When scheelite-type MoBaO4 [I41/a, No. 88] is calculated with DFT-r2SCAN, the fixed-lattice dE_VBM/dT at room temperature is 0.74 meV/K, the VBM ZPR (fixed lattice) is 313 meV and the electron–phonon renormalisation of the valence band maximum at room temperature with fixed lattice parameters is 461 meV. We ran DFT-r2SCAN on zircon-type HfSiO4 and found that its fixed-lattice dE_VBM/dT at room temperature is 0.33 meV/K, its VBM ZPR (fixed lattice) is 293 meV and its electron–phonon renormalisation of the valence band maximum at room temperature with fixed lattice parameters is 343 meV. When monoclinic SbB3O6 [C2, No. 5] is calculated with DFT-r2SCAN, the fixed-lattice dE_VBM/dT at room temperature is 0.63 meV/K, the VBM ZPR (fixed lattice) is 329 meV and the electron–phonon renormalisation of the valence band maximum at room temperature with fixed lattice parameters is 461 meV. When BaSi2As2 [P42mc] is calculated with DFT-r2SCAN, the conduction band edge slope dE_c/dT at room temperature with fixed lattice parameters is -0.12 meV/K, the fixed-lattice zero-point renormalisation of the conduction band edge is -33 meV and the fixed-lattice ΔE_CBM(300 K) is -55 meV.